1. GaFe8 (space group #71): PET-OMat-S (machine-learned potential) conventional cell volume (Z = 2) 210.8 Å³
2. PtPd2Na2S4 (space group #71): r²SCAN+rVV10 unit cell volume (Z = 2) 328.0 Å³
3. VNbMoP3 (space group R3): DFT (PBEsol) cell volume V (hexagonal axes) 256.5 Å³, number of atoms in the cell 18
4. Ba2NaSbO (space group #123): DFT (r2SCAN) cell volume V (Z = 1) 143.4 Å³
5. CdHg4Se3Te2 (space group Imm2): r²SCAN+rVV10 unit-cell volume 623.6 Å³, number of formula units Z 2
6. ScTi3Cu2 (space group P4mm): DFT (r2SCAN) volume of the conventional unit cell (6 atoms) 97.26 Å³, volume per atom 16.21 Å³
7. Tl7EuRb2 (space group #63): PBE+U volume of the conventional unit cell 1448 Å³, number of atoms in the cell 40, volume per atom 36.21 Å³
8. Nb5Ga (space group Cmmm): r²SCAN+SOC conventional cell volume 209.8 Å³, number of formula units Z 2
9. Al2CuCo2Ni (space group #115): PET-OMat-S (machine-learned potential) cell volume V (Z = 2) 172.2 Å³
10. rutile vanadium dioxide (space group #136): SevenNet-0 (machine-learned potential) volume of the conventional unit cell 62.19 Å³, number of atoms in the cell 6
11. La2CoAuC (space group P4/mmm): hybrid DFT (HSE06) unit cell volume (5 atoms) 104.1 Å³
12. SnSeO5 (space group #15): DFT (r2SCAN) unit cell volume (28 atoms) 402.5 Å³